Fe4 Pd1 Ta1 (#216)
functional: r²SCAN
smallest iron–iron separation d_min: 2.38 angstrom
nearest-neighbour Fe–Pd distance: 2.82 angstrom
nearest-neighbour Ta–Fe distance: 2.82 angstrom

Ba3 Ga2 N4 (#52), free holes
functional: HSE06 with spin–orbit coupling
thermopower at 900 K for a doping level of 1e+18 cm⁻³: 807 uV/K
thermopower at 900 K for a doping level of 1e+19 cm⁻³: 609 uV/K
thermopower at 900 K for a doping level of 1e+20 cm⁻³: 411 uV/K
thermopower at 900 K for a doping level of 1e+21 cm⁻³: 216 uV/K

SrPdAuSi2 (I-4m2)
functional: HSE
lowest zone-centre optic mode frequency (negative when imaginary): 65.52 cm-1

monazite-type calcium selenate
functional: r²SCAN
second-order elastic constant C44: 36.8 GPa
second-order elastic constant C55: 30.8 GPa
second-order elastic constant C66: 29.7 GPa
second-order elastic constant C15: 4.3 GPa
second-order elastic constant C25: -4.5 GPa
second-order elastic constant C35: -8.8 GPa

Mg1 P2 Rh5 Sc1 (#123)
functional: r²SCAN
imaginary part of the interband dielectric function at 0.5 eV: 61
imaginary part of the interband dielectric function at 0.75 eV: 39
imaginary part of the interband dielectric function at 1 eV: 35
imaginary part of the interband dielectric function at 1.25 eV: 42
imaginary part of the interband dielectric function at 1.5 eV: 42
imaginary part of the interband dielectric function at 2 eV: 24

barium titanium selenide (BaTiSe₃) (#20)
functional: r²SCAN+rVV10
σ_abs/V for a small spherical nanoparticle in water at λ = 400–700 nm: 11 μm²/μm³
σ_abs/V for a small spherical nanoparticle in water at λ = 700–1350 nm: 3.4 μm²/μm³

BaZn3V2O8(OH)2 (R-3m)
functional: r²SCAN
remark: has imaginary modes; without LO-TO splitting
highest optical phonon frequency at Γ: 3033 cm-1

As–Te–Se glass (30 at.% As, 20 at.% Te and 50 at.% Se)
functional: r²SCAN+rVV10
remark: a learned potential made the glass
ρ: 4.72 g/cc